Compound, Symmetry, Method, Remark, Result, experiment
La2Zn2O5, Pnma, DFT (r2SCAN), -, energy above hull 52 meV/atom; cohesive energy 5.50 eV/atom; density 6.49 g/cm³, -
SrTlGeCl5, No. 15, r2SCAN+rVV10, -, energy above hull 103 meV/atom; cohesive energy 3.55 eV/atom; density 3.60 g/cm³; formation energy with spin-orbit coupling -1.661 eV/atom, -
Ti2NaN3, No. 63, DFT (r2SCAN), -, energy above hull 73 meV/atom; cohesive energy 5.56 eV/atom; density 3.65 g/cm³, -
W2CrLi4SbO12, No. 1, r2SCAN+U, -, energy above hull 44 meV/atom; density 6.33 g/cm³, -
RbMgNpTe3, Cmcm, r2SCAN+rVV10, -, energy above hull 12 meV/atom; cohesive energy 3.80 eV/atom; density 5.51 g/cm³; formation energy with spin-orbit coupling -1.214 eV/atom, -
Li2Ca2IrO6, C2/m, DFT (r2SCAN), -, energy above hull 89 meV/atom; cohesive energy 4.91 eV/atom; density 4.53 g/cm³; formation energy with spin-orbit coupling -2.054 eV/atom, -
NdNaSeS, No. 160, r2SCAN+rVV10, 4f levels left out, energy above hull 4 meV/atom; density 4.54 g/cm³, -
C14H14N6O, No. 9, r2SCAN+rVV10, -, energy above hull 360 meV/atom; cohesive energy 4.83 eV/atom; density 1.41 g/cm³, -
weberite-type TaDy3O7, No. 20, DFT (r2SCAN), 4f levels left out, energy above hull 0.0 meV/atom; density 8.89 g/cm³; formation energy with spin-orbit coupling -3.728 eV/atom, -
BiGaPd2Hf2, No. 122, DFT (r2SCAN), -, energy above hull 11 meV/atom; cohesive energy 4.96 eV/atom; density 11.32 g/cm³; formation energy with spin-orbit coupling -0.596 eV/atom, -
C8H18N2O9, No. 13, r2SCAN+rVV10, -, energy above hull 99 meV/atom; cohesive energy 4.46 eV/atom; density 1.59 g/cm³, -
Zn2TeO5, No. 15, DFT (r2SCAN), -, energy above hull 20 meV/atom; cohesive energy 3.80 eV/atom; density 6.29 g/cm³; formation energy with spin-orbit coupling -1.362 eV/atom, -
C20H18S2, No. 36, r2SCAN+rVV10, -, energy above hull 143 meV/atom; cohesive energy 5.06 eV/atom; density 1.36 g/cm³, -
C10H10Cl2N2O8, No. 14, r2SCAN+rVV10, -, energy above hull 692 meV/atom; cohesive energy 4.36 eV/atom; density 1.86 g/cm³, -
LiSr2C3H, No. 127, DFT (r2SCAN), -, energy above hull 0.0 meV/atom; cohesive energy 4.65 eV/atom; density 3.56 g/cm³, -
InEuGe2O7, No. 5, DFT (r2SCAN), -, energy above hull 19 meV/atom; cohesive energy 5.09 eV/atom; density 5.79 g/cm³, -
cubic cesium cadmium trichloride, -, r2SCAN+rVV10, -, energy above hull 0.0 meV/atom; cohesive energy 3.07 eV/atom; density 4.11 g/cm³, "CsCdCl3 (P63/mmc): density = 3.96 g/cm³ (single crystal, measured density)"
Cd2CuCs3F9, No. 12, DFT (r2SCAN), -, energy above hull 20 meV/atom; cohesive energy 3.65 eV/atom; density 5.65 g/cm³, -
Ca3IBr5, No. 65, r2SCAN+rVV10, -, energy above hull 24 meV/atom; cohesive energy 3.92 eV/atom; density 3.47 g/cm³; formation energy with spin-orbit coupling -2.193 eV/atom, -
Mn4O7, No. 2, r2SCAN+U, -, energy above hull 36 meV/atom; density 5.00 g/cm³, -
Bi2TmCs3S6, No. 12, r2SCAN+rVV10, 4f levels left out, energy above hull 0.0 meV/atom; density 5.56 g/cm³; formation energy with spin-orbit coupling -1.301 eV/atom, -
C12H18N2O3S, No. 2, r2SCAN+rVV10, -, energy above hull 148 meV/atom; cohesive energy 4.60 eV/atom; density 1.42 g/cm³, -
Tl3Se2F, No. 15, r2SCAN+rVV10, -, energy above hull 38 meV/atom; cohesive energy 3.06 eV/atom; density 8.56 g/cm³; formation energy with spin-orbit coupling -0.781 eV/atom, -
MgAgBaF7, No. 14, DFT (r2SCAN), -, energy above hull 31 meV/atom; cohesive energy 4.17 eV/atom; density 4.90 g/cm³, -